Calculated properties

Task: estimate the r2SCAN meta-GGA result for Ga4Ni2Y3 (space group C2/m).
Answer: volume 19.0 Å³/atom

Q: What does PET-OMat-S (machine-learned potential) give for GaAl4N2As3 (space group I-4m2) (at 3 GPa)?
A: The volume is 16.8 Å³/atom.

Q: What does r2SCAN meta-GGA give for BAl4P4As (space group I-4)?
A: The volume is 18.8 Å³/atom.

Q: What does MACE-MPA-0 (machine-learned potential) give for PbIn3Ru2 (space group Pmmm)?
A: The volume is 22.3 Å³/atom.